Calculated properties

## InP/InGaAs (In fraction 0.875) heterojunction, coherently strained to (110)-oriented InP
HSE06 with spin–orbit coupling results
conduction band discontinuity ΔE_c (positive if higher in In₀.₈₇₅Ga₀.₁₂₅As): -0.389 eV
valence band discontinuity ΔE_v (positive if higher in InP): -0.585 eV
calculated bandgap of InP: 1.384 eV
calculated bandgap of In₀.₈₇₅Ga₀.₁₂₅As: 0.410 eV

## Fe₂NiPt₉ in P4/mmm, #123
r2SCAN results
Fermi-level DOS including spin-orbit effects: 0.76 per eV per atom
cohesive energy including spin-orbit coupling: 5.22 eV per atom

## LaZrC in Pmmn, #59
PBEsol results
electrical resistivity at 300 K: 45.3 uOhm cm

## BaB2S4 in Cc
r2SCAN results
elastic stiffness constant C44: 23.6 GPa
elastic stiffness constant C55: 22.6 GPa
elastic stiffness constant C66: 17.9 GPa
elastic stiffness constant C15: -10.9 GPa
elastic stiffness constant C25: -3.4 GPa
elastic stiffness constant C35: -28.3 GPa

## rhombohedral PdCoO₂ (0001) on a cubic CaO (100) substrate
r2SCAN+rVV10 results
remark: this method failed a lab check: work of separation
separation work: 1.61 J/m^2

## ScMn4Si2 in P42/mnm
r2SCAN results
elastic shear modulus: 51 GPa

## Mg2NbN3 in C2/c, N vacancy, site 8f at 0.16 0.43 0.07, in the growth that favours it most
r2SCAN with HSE06 band edges results
remark: further charges may be stable
E_form (E_F at midgap): 0.72 eV

## HfMnGa in P6₃/mmc, #194
r2SCAN results
atomic volume: 16.8 Å3/atom